Calculated properties

B2 iron monosilicide / rVV10 / theoretical band gap E$_g$: 0.0 eV; vs experiment: FeSi (B20, P213): band gap 0.06 eV (approximate value)
Na$_2$LiNpCl$_8$ in P2/m, #10 / r²SCAN+U / energy above hull (E$_{hull}$): 102 meV per atom / ρ: 2.90 g/cc
BOS(01$\bar{1}$) surface in P1, #1, 2 S termination above 2 B, from the bulk band edges / r²SCAN+rVV10 / surface ionization potential: 5.8 eV
Fe$_3$PdPtNi$_7$ in Pmmm, #47 / SevenNet-0 (machine-learned potential) / average volume per atom: 12 Å³/atom
Cd$_2$NiO$_4$(110) surface in C2/m, #12, without spin polarization / r²SCAN+U / surface formation energy: 1.2 J/m^2
CuTaS$_3$ in Pnma, #62 / r²SCAN + spin-orbit coupling (remark: The undoped crystal's own electrons and holes change the coefficient by 10 μV/K or more up to 10¹⁹ per cm³ at 600 K and up to 10²⁰ at 900 K, and the second set's often at heavier doping and lower temperature too. Those values, of which some even have their sign reversed, hang on the gap, and on giving electrons and holes the same relaxation time. r2SCAN usually makes a gap too narrow) / Seebeck coefficient along c at zero doping and T = 600 K: 106 μV/K / Seebeck coefficient along c at zero doping and T = 900 K: 146 μV/K
SrMg$_3$Al$_2$ in C2/m, #12 / r2SCAN / D(E$_F$): 0.38 per eV per atom
In4AlAs2NSb2 in Cm / HSE06 (remark: doubtful: it includes the strain energy of another functional's geometry) / formation energy per atom: -0.1 eV atom⁻¹
ordered Hf$_{0.5}$Zr$_{0.5}$Au$_3$ in C2/m, #12 / r2SCAN / Hf 5d partial density of states at the Fermi level per eV per Hf atom: 1.03 / Zr 4d partial density of states at the Fermi level per eV per Zr atom: 1.22 / Au 5d partial density of states at the Fermi level per eV per Au atom: 0.091
AgCo(SO$_4$)$_2$ in C2/m, #12 / r²SCAN+U (remark: has imaginary modes; may be too low, without LO-TO splitting) / highest lattice vibrational frequency: 1208 cm^-1
LiMoO2(AsO4) in P21 / r2SCAN / O 2p electron count per atom (filled states): 4.8 / band center ε_2p − E$_{VBM}$ of occupied O states: -2.40 eV
Sn$_3$F$_8$ (tritin octafluoride) in P2$_1$/c, #14, negative charge carriers (e⁻) / r²SCAN + spin-orbit coupling / thermopower at 900 K for a doping level of 1e+18 cm⁻³: -711 μV/K / thermopower at 900 K for a doping level of 1e+19 cm⁻³: -513 μV/K / thermopower at 900 K for a doping level of 1e+20 cm⁻³: -317 μV/K / thermopower at 900 K for a doping level of 1e+21 cm⁻³: -130 μV/K
NbO (niobium monoxide) in Pm$\bar{3}$m, #221, uniaxially strained by +0.75% along [111] / PBEsol+DMFT / highest long-lived on-site d-electron moment in the paramagnetic (PM) phase: 0.099 μB / max. d-shell μ$_{inst}$: 1.582 μB / ratio of the quasiparticle effective mass to the band mass: 1.134
Heusler ScNi$_2$Sn / r2SCAN / formation energy per atom: -0.5 eV atom⁻¹
YNiSb$_2$ in P4/nmm, #129 / r2SCAN / L* (CIELAB colour): 73 / CIELAB a*: 2 / CIELAB b*: -8 / C*$_{ab}$: 8
Al(NH$_3$)$_2$F$_3$ in C2/m, #12 / r²SCAN+rVV10 / energy offset between the first and second valence bands: 0.77 eV
Co3Se4 in C2/m / r2SCAN / B/G: 1.67 / longitudinal speed of sound: 4.66 km s⁻¹ / transverse wave speed c$_T$: 2.68 km s⁻¹ / average sound velocity: 2.98 km s⁻¹ / θ$_D$: 346 K / amorphous limit of the lattice thermal conductivity: 0.85 W/mK
Ba2Pt6SbP in C2/m / r2SCAN / formation energy per atom: -0.8 eV atom⁻¹
Cs3Y(PO4)2 in P21, Mg on Y's site, site 2a at 0.34 0.79 0.34 / r²SCAN with HSE06 band edges (remark: further charges may be stable) / number of unpaired electrons per defect of charge 0: 1 / number of unpaired electrons per defect of charge -1: 0.00
Ta4Pd3Au in Pm / MS-PBEl / average DOS within approximately ±0.2 eV of the Fermi level: 0.677 states/eV per atom
K$_2$NaAuO in P4/mmm, #123 / LDA / average volume per atom: 23 Å³/atom
Pd2PtCo5 in Cmmm / PET-OMat-S (machine-learned potential) / polycrystalline shear modulus in the Voigt-Reuss-Hill approximation: 83.52 GPa / E$_{VRH}$: 213.3 GPa / Poisson's ratio ν$_H$ in the Hill approximation: 0.277 / polycrystalline longitudinal sound velocity: 4.866 km s⁻¹ / v$_t$ (polycrystal): 2.703 km s⁻¹ / Debye temperature (elastic): 383.6 K
hexagonal zirconium monoxide / r2SCAN / bulk modulus B: 211 GPa
Sr2BaIn in P4mm, on the lattice of Sr2BaAl / PBEsol / lowest optical-branch frequency at the BZ center (negative for an imaginary mode): 52.54 cm^-1